First-principles data

* BaAu5 (space group P6/mmm): GGA-PBEsol (remark: doubtful: the k-mesh, or the interpolation on it, may be too coarse) unit cell volume 128.2 Å³, number of formula units Z 1, volume per atom 21.37 Å³
* Cu2(SeH)Se (space group C2/m): r²SCAN+rVV10 unit cell volume (20 atoms) 340.4 Å³
* CdZnS2 (space group P3m1): GGA-PBE unit cell volume 369.7 Å³, number of formula units Z 4
* C10H18N8S2 (space group C2/c): r²SCAN+rVV10 unit cell volume 1421 Å³, number of formula units Z 4, volume per atom 9.350 Å³
* BaAg2GaS4 (space group I-42m): GGA-PBEsol unit cell volume (Z = 2) 352.9 Å³, volume per atom 22.06 Å³
* Cs2TlBiBr6 (space group P-3m1): r²SCAN+rVV10 unit cell volume 416.3 Å³, number of atoms in the cell 10, volume per atom 41.63 Å³
* NiRh3B2 (space group C2/m): r²SCAN unit cell volume 270.5 Å³, number of atoms in the cell 24
* LaBi2 (space group Cmce): GGA-PBEsol unit cell volume 763.1 Å³, number of formula units Z 8
* MgPt3N3F3 (space group Pm): PET-MAD-S 1.6 (machine-learned potential) unit cell volume 135.1 Å³, number of atoms in the cell 10
* ordered Zn0.5Hg0.5Se (space group P-4m2): BEEF-vdW unit cell volume (4 atoms) 111.0 Å³
* AgSbS (space group C2/m): r²SCAN+D4+SOC unit cell volume 285.6 Å³, number of formula units Z 4
* ScAlO3 (space group Pm-3m): GGA-PBEsol unit cell volume 47.10 Å³, number of atoms in the cell 5, volume per atom 9.420 Å³
* K2SF4Cl2 (space group I4/m): HSE unit cell volume (Z = 2) 397.9 Å³
* CoV2S6 (space group C2/m): r²SCAN+D3(BJ) unit cell volume 310.0 Å³, number of atoms in the cell 18
* BaNiO3 (space group R-3m): HSE unit cell volume (hexagonal axes) 569.7 Å³, number of formula units Z 9
* IrRhNi2Al4 (space group R-3m): r²SCAN+rVV10 unit cell volume (hexagonal axes, Z = 3) 302.6 Å³, volume per atom 12.61 Å³
* BaMgSi (space group P4/nmm): r²SCAN unit cell volume (6 atoms) 169.5 Å³
* CdO (space group P6_3mc): vdW-DF3-opt2 unit cell volume 132.9 Å³, number of atoms in the cell 8, volume per atom 16.61 Å³
* ordered CdS0.2Te0.8 (space group I-4): r²SCAN+rVV10 unit cell volume 648.5 Å³, number of atoms in the cell 20
* Ag4Sn (space group I4/m): GGA-PBEsol unit cell volume 178.1 Å³, number of formula units Z 2
* Sr2BN2Br (space group R-3m): r²SCAN unit cell volume (hexagonal axes) 391.1 Å³, number of atoms in the cell 18
* Ca3SiBr2 (space group C2/m): r²SCAN unit cell volume (Z = 4) 706.1 Å³, volume per atom 29.42 Å³
* ZnInPSe (space group R3m): PET-MAD-S 1.6 (machine-learned potential) unit cell volume (hexagonal axes, 12 atoms) 292.7 Å³, volume per atom 24.39 Å³
* TiSSe (space group R3m): rev-vdW-DF2 unit cell volume (hexagonal axes, 9 atoms) 187.8 Å³
* Ca2HfTiO6 (space group I4/m): SevenNet-0 (machine-learned potential) unit cell volume 246.5 Å³, number of formula units Z 2, volume per atom 12.33 Å³
* CeAuGe (space group P6_3mc): MACE-MPA-0 (machine-learned potential) unit cell volume (Z = 2) 136.4 Å³, volume per atom 22.74 Å³
* C5H5NO4S (space group P2_12_12_1): r²SCAN+rVV10 unit cell volume 602.9 Å³, number of formula units Z 4, volume per atom 9.420 Å³
* Sr2LaTaO6 (space group C2/m): r²SCAN unit cell volume 304.3 Å³, number of atoms in the cell 20, volume per atom 15.22 Å³
* Pd2PtIn3 (space group P-3m1): LAK unit cell volume (6 atoms) 113.5 Å³
* Ga3P2As (space group P3m1): MACE-MPA-0 (machine-learned potential) unit cell volume 130.6 Å³, number of atoms in the cell 6
* In2B2P3Sb (space group R3m): GGA-PBEsol unit cell volume (hexagonal axes, Z = 3) 474.8 Å³
* CaMg2As2 (space group P-3m1): GGA-PBEsol unit cell volume 114.7 Å³, number of formula units Z 1